Compound  Functional  Relative coherence contribution to the lattice thermal conductivity at 300 K (r2SCAN+U) [%]  Mean relative phonon linewidth at 300 K (r2SCAN+U) [%]
inverse trirutile V2WO6  Boltzmann equation in r2SCAN+U  6  1.9